Crystal & Space group & Case & Method & Remark & Result \\
\hline
Na2NiGaO4 & P2/m & - & r²SCAN+U & - & CBM effective mass 1.70 m0 \\
NiRhAsO6 & P-31c & at 600 K & r²SCAN+U & - & a-axis lattice thermal conductivity 7.4 W m-1 K-1; b-axis lattice thermal conductivity 7.4 W m-1 K-1; LTC along the c-axis 4.5 W m-1 K-1 \\
AuSiP & R3m & carriers: holes & HSE & - & minimum effective mass of holes over all directions (HSE06 w/o SOC) 0.12 m0; hole mass mh (max. over directions, HSE06 w/o SOC) 1.59 m0; assured HSE06 hole DOS effective mass without spin-orbit coupling 2.96 m0; non-SOC HSE06 hole complexity factor 35.3; assured Nv*K* for holes (HSE06, no SOC) 34.9; smallest direct gap between the top valence band and the next lower band near the valence band maximum (HSE06, no spin-orbit coupling) 0.00 eV \\
Ca2Cu2HfS5 & C2/m & at 300 K & r²SCAN & - & median group velocity of heat-carrying phonons along the direction of lowest thermal conductivity 1.5 km s⁻¹; median phonon scattering time for heat-carrying modes in the direction of poorest heat conduction 8.3 ps \\
LiPbUCl6 & P-31c & - & r²SCAN+U & - & U atomic magnetic moment μ(U) 2.71 Bohr magnetons \\
Ti3CuAl3Ge2 & P-62m & - & r²SCAN & - & small-sphere absorption in water over the 400–700 nm range 12 μm²/μm³; small-sphere absorption in water over the 700–1350 nm range 4.3 μm²/μm³ \\
Fr2NaBiBr6 & Fm-3m & - & r²SCAN shifted to the HSE06 gap+SOC & - & RI (long-wavelength limit) 1.97; ion-clamped dielectric constant 3.89; index of refraction n for 589 nm light 2.08; Abbe value 10; direct absorption edge (α = 1 μm⁻¹) 3.35 eV; computed absorption threshold measured from the band-gap energy 0.27 eV \\
Zn4B6O13 & I-43m & O vacancy defect, site 24g at 0.14 0.14 0.42 & HSE & further charges may be stable & (2+/0) defect level above the top of the valence band 3.72 eV; (2+/0) defect level below the bottom of the conduction band 1.76 eV \\
C19H13ClO2 & P21 & - & r²SCAN+rVV10 & - & ΔEf -0.07 eV atom⁻¹ \\
PbGd2Br2 & P-3m1 & - & HSE & - & computed smallest direct band-gap energy Eg,dir 0.81 eV \\
Mn2Ir5SnB2 & P4/mbm & - & r²SCAN & - & manganese 3d density of states at the Fermi energy per eV per manganese atom 0.098; iridium 5d density of states at the Fermi energy per eV per iridium atom 0.20; tin 5s density of states at the Fermi energy per eV per tin atom 0.006; tin 5p density of states at the Fermi energy per eV per tin atom 0.074; boron 2p density of states at the Fermi energy per eV per boron atom 0.074 \\
amorphous Hf55Si34Al11 oxynitride with 50% N & - & - & r²SCAN+rVV10 & a learned potential made the glass & vibrational specific heat (harmonic, T = 500 K) 0.401 J g⁻¹ K⁻¹; vibrational specific heat (harmonic, T = 600 K) 0.420 J g⁻¹ K⁻¹ \\
HfSi2C3 & Imm2 & (100) surface, 4.8 Å film & r²SCAN & - & γ_surf 2.30 J/m² \\
Nb6PtAg & Pm-3 & Ni on the Pt site, 1 in 4 & GGA-PBEsol & - & substitution energy 1.56 eV \\
Ba(O2)5 & P4/mmm & - & r²SCAN+rVV10 & has imaginary modes; may be too low, without LO-TO splitting & phonon cutoff frequency 1607 cm-1 \\
MnCo4Ga3 & R-3m & - & r²SCAN & - & average Bader charge of Mn 0.58 e; average Bader charge of Co -0.33 e; average Bader charge of Ga 0.24 e \\
InGa2AlN2As2 & Pm & at 6 GPa & r²SCAN & - & minimum optical phonon frequency ω_min at the Γ point (imaginary modes negative) 50.96 cm-1 \\
LaFe2Ga9 & P6/mmm & - & r²SCAN & - & computed energy band gap 0.00 eV \\
Na2PbNiO4 & P2/m & - & r²SCAN+U & - & CBM effective mass 0.38 m0 \\
ScV2O6 & Cm & - & r²SCAN+U & - & bulk modulus B0 138 GPa \\
ordered Sr0.5Ca1.5Si & Pmc21 & at 600 K & r²SCAN & - & κph 0.97 W m-1 K-1; monoisotopic lattice thermal conductivity 0.98 W m-1 K-1; lattice thermal conductivity at a crystallite size of 100 nm 0.87 W m-1 K-1; lattice contribution to the thermal diffusivity 0.69 mm²/s; ρc_v 1.41 MJ/(m³ K); heat-capacity-weighted anharmonic phonon linewidth as a percentage of frequency 4.7 \\
Co3Al3Si4 & Im-3m & - & r²SCAN & - & lightness in the CIE L*a*b* color space 72; CIELAB a* 4; b* (CIELAB color) 4; CIELAB chroma 6 \\
rutile CrO2 & - & - & revPBE & - & local spin moment on Cr 1.79 Bohr magnetons \\
In4Te2SeS & R3m & +2.25% biaxial strain in the (0001) plane, other dimensions held & r²SCAN+D3(BJ) & - & computed energy band gap 0.41 eV \\